Simulation summary

| compound | space group | functional | result |
|---|---|---|---|
| PbSiGe₂ | I4̄2d, no. 122 | LAK | volume of the conventional unit cell (16 atoms) 438.0 Å³ |
| InTe | Fm-3m | MACE-MPA-0 (machine-learned potential) | volume of the conventional unit cell (Z = 4) 249.6 Å³; volume per atom 31.20 Å³ |
| Ge₄SnC₃ | P3m1, no. 156 | LDA | volume of the conventional unit cell 119.7 Å³; number of atoms in the cell 8; volume per atom 14.96 Å³ |
| Ca5Mn3As2F10 | Cm | r²SCAN+U | volume of the conventional unit cell 610.8 Å³; number of atoms in the cell 40 |
| Hf₃Ti₃CoSeS | P6̄, no. 174 | MACE-MPA-0 (machine-learned potential) | volume of the conventional unit cell 148.5 Å³; number of atoms in the cell 9 |
| TiVAs | P4/nmm, no. 129 | LDA | volume of the conventional unit cell 90.26 Å³; number of atoms in the cell 6; volume per atom 15.04 Å³ |
| TaPd₈Au₂ | C2/m, no. 12 | r2SCAN | volume of the conventional unit cell (Z = 2) 340.8 Å³ |
| ZrNbSi₂ | P2₁/m, no. 11 | HSE06 | volume of the conventional unit cell (Z = 2) 130.2 Å³ |